Computed values

When V3Rh (space group Pm-3n) is calculated with r2SCAN, the absorption cross section per unit volume of a small sphere in water from 400 to 700 nm is 10 μm²/μm³ and the absorption cross section per unit volume of a small sphere in water from 700 to 1350 nm is 2.4 μm²/μm³.